crystal	symmetry	functional	result
TiIn	Imma	DFT-PBEsol	unit cell volume 150.4 Å³; number of atoms in the cell 8
w-BAs	-	GFN1-xTB (tight binding)	volume of the conventional unit cell 52.26 Å³; number of formula units Z 2; volume per atom 13.07 Å³